DFT results

* RuCu3Al6 in P3m1, +1.2% shear strain between [1-100] and [0001]: LDA density of states within about 0.2 eV of the Fermi energy 0.205 states/eV per atom
* orthorhombic Zn2NiIr2Ti3Si in Amm2: GGA-PBEsol density of states within about 0.2 eV of the Fermi energy 0.571 states/eV per atom
* tetragonal OsTa5 in P4/mmm: WC density of states within about 0.2 eV of the Fermi energy 0.706 states/eV per atom
* tetragonal Al2InFe3 in P4/mmm: HSE (remark: doubtful: the cell isn't fully relaxed) density of states within about 0.2 eV of the Fermi energy 0.245 states/eV per atom, spin polarisation near the Fermi level -16.30 %, maximum local spin moment 3.101 Bohr magnetons
* cubic ZnNi4U in F-43m, biaxially strained by +2.4% in the (001) plane, cell otherwise fixed: HSE density of states within about 0.2 eV of the Fermi energy 0.651 states/eV per atom
* Ru3CoAl4 in I4/mmm, +1% biaxial strain in the (110) plane: vdW-DF3-opt1 density of states within about 0.2 eV of the Fermi energy 0.675 states/eV per atom
* 1T-silicon ditelluride in P-3m1, +1.2% (0001) biaxial strain: rVV10 density of states within about 0.2 eV of the Fermi energy 0.557 states/eV per atom, average Fermi velocity 4.491 10⁵ m/s, strain energy E_s 2.880 meV/atom, average of the two in-plane principal stresses (tension taken as positive) 1.150 GPa
* tetragonal In4TaHf in P4/mmm: r2SCAN-L density of states within about 0.2 eV of the Fermi energy 0.470 states/eV per atom
* monoclinic ordered Sn0.5Ge1.5C in Cm, P = 8 GPa: mBEEF density of states within about 0.2 eV of the Fermi energy 0.254 states/eV per atom
* Pd5Zn3 in Cmmm, +1.5% biaxial strain in the (010) plane: r²SCAN density of states within about 0.2 eV of the Fermi energy 0.332 states/eV per atom, strain energy E_s 3.740 meV/atom, average of the two in-plane principal stresses (tension taken as positive) 2.703 GPa
* orthorhombic SnZnCo in Ama2: r²SCAN density of states within about 0.2 eV of the Fermi energy 0.524 states/eV per atom
* NbNiCuAl in F-43m: LDA density of states within about 0.2 eV of the Fermi energy 0.571 states/eV per atom, average Fermi velocity 3.889 10⁵ m/s, isotropic shear modulus μ (Hill approximation) 57.27 GPa, Hill Young's modulus E_H 156.7 GPa, C11 235.3 GPa, C12 179.0 GPa
* hexagonal Zn4NiY in P-6m2: WC density of states within about 0.2 eV of the Fermi energy 0.558 states/eV per atom
* rhombohedral CrTa3Zr2 in R-3m, -1.2% uniaxial deformation along [1-100]: WC density of states within about 0.2 eV of the Fermi energy 1.545 states/eV per atom
* orthorhombic AgAu in Pmma: GGA-PBEsol density of states within about 0.2 eV of the Fermi energy 0.275 states/eV per atom, average Fermi velocity 11.76 10⁵ m/s
* orthorhombic Ru5Mo in Cmmm: LDA density of states within about 0.2 eV of the Fermi energy 1.084 states/eV per atom
* orthorhombic ordered LaAl0.5Ga0.5 in Amm2, same cell size and shape as La2AlSi: GGA-PBEsol density of states within about 0.2 eV of the Fermi energy 0.956 states/eV per atom, average Fermi velocity 2.491 10⁵ m/s
* monoclinic Ga5MgPt4 in Cm, -1% uniaxial deformation along [001]: GGA-PBEsol density of states within about 0.2 eV of the Fermi energy 0.257 states/eV per atom, strain energy E_s 0.670 meV/atom, σ_uniaxial (tensile > 0) -1.276 GPa
* tetragonal RhW(110) slab in P4/mmm, thickness t = 9.7 Å: r2SCAN+rVV10 density of states within about 0.2 eV of the Fermi energy 0.810 states/eV per atom
* orthorhombic Ti6TaZr in Amm2: GGA-PBEsol density of states within about 0.2 eV of the Fermi energy 1.092 states/eV per atom, isotropic shear modulus μ (Hill approximation) 33.06 GPa, Hill Young's modulus E_H 90.98 GPa, isotropic Poisson ratio (VRH) 0.376, isotropic aggregate V_P 5.004 km/s, shear sound speed (polycrystalline) 2.229 km/s
* rhombohedral RhIr2Sc4(0001) slab in R-3m, thickness t = 14.6 Å: HSE density of states within about 0.2 eV of the Fermi energy 0.522 states/eV per atom
* tetragonal MnMg3N2O in P4/mmm: TM density of states within about 0.2 eV of the Fermi energy 0.221 states/eV per atom, spin polarisation near the Fermi level 57.73 %, maximum local spin moment 2.969 Bohr magnetons
* rhombohedral V2Ti2C3 in R3m, +2% (0001) biaxial strain: WC density of states within about 0.2 eV of the Fermi energy 0.537 states/eV per atom
* rhombohedral In2Se (indium(I) selenide) in R-3m, same cell size and shape as In2S: r²SCAN density of states within about 0.2 eV of the Fermi energy 0.293 states/eV per atom